Calculated properties

formula  symmetry  theory  remark  result
MgSe  Cmc21, #36  GGA-PBEsol  -  volume of the unit cell (8 atoms) 209.2 Å³
Mo3Al8  C2/m  SevenNet-0 (machine-learned potential)  doubtful: it relaxed to a cell whose proportions differ from the given one's by over 8%  volume of the unit cell 335.1 Å³; number of formula units Z 2
RbPd2Ge2  I4/mmm, #139  r²SCAN+rVV10  -  volume of the unit cell (10 atoms) 236.6 Å³
AlHf3N2  P63/mmc  r2SCAN meta-GGA  -  volume of the unit cell (12 atoms) 170.9 Å³
CsVN2  Fd-3m, #227  GGA-PBE  -  volume of the unit cell 588.2 Å³; number of atoms in the cell 32
Ta2Si2CGe3  Cmm2, #35  GGA-PBE  -  volume of the unit cell 532.7 Å³; number of atoms in the cell 32; volume per atom 16.65 Å³
Ru2CoSn  F-43m, #216  GGA-PBEsol  -  volume of the unit cell (Z = 4) 230.4 Å³; volume per atom 14.40 Å³
1T-GeS2  P-3m1  r²SCAN+rVV10  -  volume of the unit cell (3 atoms) 59.46 Å³
PdZn2In  Cmcm, #63  r2SCAN meta-GGA  -  volume of the unit cell 272.2 Å³; number of formula units Z 4
InGaSc4N6  Cm, #8  PET-OMat-S (machine-learned potential)  -  volume of the unit cell (24 atoms) 325.0 Å³; volume per atom 13.54 Å³
InAl3P3As  P3m1, #156  PET-OMat-S (machine-learned potential)  -  volume of the unit cell (8 atoms) 182.6 Å³
NiSn(BO3)2  R-3, #148  r2SCAN meta-GGA  -  volume of the unit cell (hexagonal axes, Z = 3) 282.9 Å³
CuSi2P3  Imm2, #44  AM05  -  volume of the unit cell 215.3 Å³; number of formula units Z 2
TiSe5  Cmcm, #63  r²SCAN+rVV10  -  volume of the unit cell (Z = 4) 584.4 Å³; volume per atom 24.35 Å³
Mg4ZnSe5  R3m, #160  PBEsol+U  -  volume of the unit cell (hexagonal axes, 30 atoms) 762.2 Å³
CoRh2Se4  Fd-3m, #227  r2SCAN meta-GGA  -  volume of the unit cell 1100 Å³; number of atoms in the cell 56
HfTiB4  Immm  r2SCAN meta-GGA  -  volume of the unit cell 111.0 Å³; number of formula units Z 2; volume per atom 9.250 Å³
ZrRhP  Pnma, #62  PET-OMat-S (machine-learned potential)  -  volume of the unit cell 185.2 Å³; number of atoms in the cell 12
CaCu5-type LaNi5  -  r2SCAN meta-GGA  -  volume of the unit cell (Z = 1) 83.94 Å³
YbPdGe2  Immm, #71  r2SCAN meta-GGA  -  volume of the unit cell 618.2 Å³; number of formula units Z 8
Ba2Tl2O5  Ima2  r2SCAN meta-GGA  -  volume of the unit cell (Z = 4) 656.5 Å³
Cd5ZnS4TeSe  Pm, #6  GGA-PBEsol  -  volume of the unit cell 309.0 Å³; number of atoms in the cell 12; volume per atom 25.75 Å³
VGe2Sb  R3m, #160  PET-OMat-S (machine-learned potential)  -  volume of the unit cell (hexagonal axes, Z = 3) 242.4 Å³
BaAuIn  P-62m, #189  GGA-PBE  -  volume of the unit cell (9 atoms) 271.1 Å³; volume per atom 30.12 Å³
Cu2AlGaO4  P-3m1, #164  DFT-LDA  -  volume of the unit cell (8 atoms) 81.95 Å³
Mg4Ni3O8  I4/mmm, #139  HSE06 hybrid DFT  -  volume of the unit cell (30 atoms) 286.2 Å³
CsHBrCl  Pmmn  r²SCAN+rVV10  -  volume of the unit cell (8 atoms) 282.6 Å³
zinc-blende InSb  -  BEEF-vdW  -  volume of the unit cell 300.2 Å³; number of atoms in the cell 8
Ta2Cr3Ru  R-3m, #166  GGA-PBEsol  -  volume of the unit cell (hexagonal axes) 248.7 Å³; number of atoms in the cell 18
Mg3ZnSe3Te  Pmm2  GGA-PBEsol  -  volume of the unit cell 213.8 Å³; number of atoms in the cell 8
ScPt8  I4/mmm, #139  HISS  -  volume of the unit cell 273.9 Å³; number of formula units Z 2
Er6CoTe2  Amm2, #38  r²SCAN+rVV10  -  volume of the unit cell 454.9 Å³; number of atoms in the cell 18